First-principles data

* LiMnTiF6 (P321): r²SCAN+U VB1–VB2 splitting in the spin channel of the VBM 0.00 eV, energy spacing ΔE between the α- and β-spin valence-band tops 1.48 eV
* Sr$_{3}$Sc$_{2}$IrO$_{9}$ (P$\bar{3}$m1): r²SCAN VB1–VB2 splitting in the spin channel of the VBM 0.09 eV
* tetragonal Ba$_{2}$YCu$_{3}$O$_{6}$: r²SCAN VB1–VB2 splitting in the spin channel of the VBM 0.00 eV
* C$_{5}$H$_{11}$NNiO$_{7}$S (P2$_{1}$): r²SCAN+rVV10 VB1–VB2 splitting in the spin channel of the VBM 0.05 eV
* KCuMnS$_{2}$ (Cmme): r²SCAN VB1–VB2 splitting in the spin channel of the VBM 0.05 eV
* CoTiWO6 (P-31c): r²SCAN+U VB1–VB2 splitting in the spin channel of the VBM 0.10 eV
* AgMnBrCl$_{6}$ (C2): r²SCAN+U+rVV10 VB1–VB2 splitting in the spin channel of the VBM 0.15 eV
* MgMn$_{2}$V$_{4}$O$_{12}$ (C2): r²SCAN+U VB1–VB2 splitting in the spin channel of the VBM 0.10 eV
* CsRb$_{2}$OsO$_{4}$ (I$\bar{4}$m2): r²SCAN VB1–VB2 splitting in the spin channel of the VBM 1.58 eV
* RbMnSbI$_{6}$ (P312): r²SCAN+U+rVV10 VB1–VB2 splitting in the spin channel of the VBM 0.00 eV
* MgMo$_{2}$O$_{5}$ (Cmcm): r²SCAN+U VB1–VB2 splitting in the spin channel of the VBM 0.00 eV
* C16H17CuNO4S (P-1): r²SCAN+rVV10 VB1–VB2 splitting in the spin channel of the VBM 0.03 eV
* KZnVCl6 (C2/c): r²SCAN+U+rVV10 VB1–VB2 splitting in the spin channel of the VBM 0.00 eV
* VHBrCl$_{6}$ (P1): r²SCAN+rVV10 VB1–VB2 splitting in the spin channel of the VBM 0.85 eV
* MoFeO4F (P4/nmm): r²SCAN+U VB1–VB2 splitting in the spin channel of the VBM 0.17 eV
* La$_{2}$PdInO$_{6}$ (P2$_{1}$/c): r²SCAN VB1–VB2 splitting in the spin channel of the VBM 0.00 eV